formula & space group & method & result \\
\hline
Ti$_2$Fe$_4$SnC (titanium iron tin carbide) & P4/mmm, #123 & PET-OMat-S (machine-learned potential) & volume of the conventional unit cell (Z = 1) 95.10 Å³ \\
intermetallic Ti$_3$Mn$_2$Fe & P4/mmm, #123 & r2SCAN & conventional cell volume 81.42 Å³; number of formula units Z 1 \\
Ag$_2$Ni$_3$SbO$_8$ & R-3m, #166 & PET-OMat-S (machine-learned potential) & cell volume V (hexagonal axes, Z = 3) 512.6 Å³ \\
CuTeSeCl & P2$_1$/c, #14 & r2SCAN+D4 & unit cell volume 405.0 Å³; number of formula units Z 4 \\
HfVPt$_5$NiSi$_8$ & Pm, #6 & SevenNet-l3i5 (machine-learned potential) & unit-cell volume 241.3 Å³; number of atoms in the cell 16 \\
intermetallic Zr$_6$WPt & I4/mmm, #139 & r2SCAN+D3(BJ)+SOC & unit-cell volume 325.4 Å³; number of atoms in the cell 16 \\
Fr$_2$ScInCl$_6$ (francium scandium indium chloride) & Fm-3m, #225 & PBEsol & volume of the conventional unit cell (Z = 4) 1298 Å³ \\
BaSF & C2/m, #12 & r2SCAN & volume of the unit cell (12 atoms) 273.7 Å³ \\
ZnMnTeO6 & P-31c & r2SCAN+U & unit cell volume (Z = 2) 193.0 Å³ \\
TiSiO$_4$ & F-43m, #216 & LDA & cell volume V (Z = 4) 487.6 Å³ \\
Ca9FeO10 & R-3m & r2SCAN+U & unit cell volume (hexagonal axes, 60 atoms) 801.0 Å³ \\
epsilon-FeSi-type NiSi & - & r2SCAN & cell volume (8 atoms) 88.88 Å³ \\
GdOF & R-3m & SevenNet-0 (machine-learned potential) & volume of the unit cell (hexagonal axes) 255.1 Å³; number of atoms in the cell 18 \\
Pd$_5$Si$_2$ (palladium silicide) & C2/c, #15 & r2SCAN & volume of the unit cell (28 atoms) 411.6 Å³ \\
CaPb$_4$S$_5$ (calcium lead sulfide) & Immm, #71 & SG4 & cell volume V 500.4 Å³; number of formula units Z 2; volume per atom 25.02 Å³ \\
CsBaF$_3$ (cesium barium fluoride) & R3c, #161 & optB86b-vdW & volume of the conventional unit cell (hexagonal axes) 733.0 Å³; number of formula units Z 6 \\